DFT-PBEsol predicts that Nb1 W5 (space group C2/m, #12) has a density of states within about 0.4 eV of the Fermi level of 0.415 states/eV per atom. DFT (r2SCAN) predicts that Cu1 Ga2 Ni1 Pt4 (space group P4/mmm, #123) has a mean Bader basin volume (Ni) of 10.1 Å³, a mean Bader basin volume (Pt) of 17.7 Å³, a mean Bader basin volume (Cu) of 10.1 Å³ and a mean Bader basin volume (Ga) of 10.2 Å³. hybrid DFT (HSE06) gives IrSF (space group P3m1) a calculated band gap of 2.2 eV. DFT (r2SCAN) predicts that Cd3 Cu1 Pd5 (space group I4mm, #107) has a density of 10.87 g/cm³, an energy above competing phases of 14 meV/atom, a cohesive energy of 3.42 eV/atom and a states at Fermi level of 0.27 per eV per atom.